- Ni2GaSnAl (Cm, no. 8): mBEEF (remark: doubtful: it includes the strain energy of another functional's geometry) energy relative to the P2/m order -13.79 meV/atom